Calculated properties

trigonal In2Al4P3As3 (P3m1) by PET-OMAD-S (machine-learned potential) -> unit-cell volume (12 atoms) 279.3 Å³, volume per atom 23.27 Å³
tetragonal TiCuSb (I4/mmm) by DFT (r2SCAN) -> unit-cell volume (12 atoms) 206.9 Å³
columbite titanium dioxide by DFT (r2SCAN) -> unit-cell volume 123.2 Å³, number of atoms in the cell 12
hexagonal IrAl5Cu (P-6m2) by SevenNet-0 (machine-learned potential) -> unit-cell volume 211.9 Å³, number of atoms in the cell 14